Computed values

Within r2SCAN shifted to the HSE06 gap, Rb3Tl2PuO6 in C2/m is found to have a refractive index at 589 nm (perpendicular to the ab plane) of 2.14, a refractive index at 589 nm (along a) of 2.24 and a refractive index at 589 nm (along b) of 2.32.
Within r2SCAN+rVV10 shifted to the HSE06 gap, In2Te3 (indium sesquitelluride) in C2/m is found to have a refractive index at 589 nm (along a) of 3.49, a refractive index at 589 nm (along b) of 3.81 and a refractive index at 589 nm (perpendicular to the ab plane) of 4.35.
Within r2SCAN+U shifted to the HSE06 gap, the manganese tantalum oxide MnTaO4 in C2/m is found to have a refractive index at 589 nm (at 7° from a) of 2.01, a refractive index at 589 nm (along b) of 2.19 and a refractive index at 589 nm (nearly perpendicular to the ab plane) of 2.26.
Within r2SCAN shifted to the HSE06 gap, BaSn(AsO4)2 in C2/m is found to have a refractive index at 589 nm (nearly perpendicular to the bc plane) of 1.73, a refractive index at 589 nm (along b) of 1.73 and a refractive index at 589 nm (at 4° from c) of 1.79.
Cs4Np3Si4O17 in C2/m was studied in r2SCAN shifted to the HSE06 gap, where its refractive index at 589 nm (at 39° from c) equals 1.78, its refractive index at 589 nm (at 15° from b) equals 1.81 and its refractive index at 589 nm (at 26° from a) equals 1.93.
Within r2SCAN shifted to the HSE06 gap, the sodium barium plutonium oxide NaBa4Pu3O12 in C2/m is found to have a refractive index at 589 nm (at 5° from a) of 2.05, a refractive index at 589 nm (nearly perpendicular to the ab plane) of 2.12 and a refractive index at 589 nm (along b) of 2.13.
GaP (gallium monophosphide) in P4_2/mnm was studied in r2SCAN shifted to the HSE06 gap, where its refractive index at 589 nm (across c) equals 3.23 and its refractive index at 589 nm (along c) equals 3.09. When GaP (F-43m) is measured, the refractive index is 3.3 (at 650 nm) and the refractive index is 3.31 (typical value).
Fe2V4O13 (iron tetrapolyvanadate) in P2_1/c was studied in r2SCAN+U shifted to the HSE06 gap, where its refractive index at 589 nm (at 42° from c) equals 2.15, its refractive index at 589 nm (at 30° from a) equals 2.16 and its refractive index at 589 nm (along b) equals 2.19.
Within r2SCAN+rVV10 shifted to the HSE06 gap, Cs2(N3)I in P4/mbm is found to have a refractive index at 589 nm (across c) of 1.88 and a refractive index at 589 nm (along c) of 1.70.
Within r2SCAN+rVV10 shifted to the HSE06 gap, the strontium yttrium indium bromide SrYInBr6 in P-31c is found to have a refractive index at 589 nm (across c) of 1.96 and a refractive index at 589 nm (along c) of 1.94.
Within r2SCAN+U shifted to the HSE06 gap, the tin molybdenum fluoride Sn3MoF9 in Cc is found to have a refractive index at 589 nm (at 52° from c) of 1.73, a refractive index at 589 nm (at 33° from a) of 1.76 and a refractive index at 589 nm (along b) of 1.85.
SrSbO2Br in Cmcm was studied in r2SCAN shifted to the HSE06 gap, where its refractive index at 589 nm (along a) equals 2.08, its refractive index at 589 nm (along b) equals 2.00 and its refractive index at 589 nm (along c) equals 2.12.